DFT results

According to r2SCAN, ReHfN [P4/nmm, no. 129] has a volume of 13 Å³ per atom.

According to HSE06, Tl3OCl [P63/mmc] has a volume of 27 Å³ per atom.